First-principles data

Formula  Space group  Case  Functional  Remark  Result
W2MnPtNi2  P4mm  -  HSE06 hybrid DFT  -  magnetic moment 0.00 μB/atom
Cd3BeS4  P-43m  S_Cd defect  r²SCAN with HSE06 band edges  further charges may be stable  zero phonon line (hole capture at charge -2) 1.86 eV; relaxation energy (hole capture at charge -2) 0.54 eV; emission peak if radiative (hole capture at charge -2) 1.33 eV; emission width at 300 K (hole capture at charge -2) 0.41 eV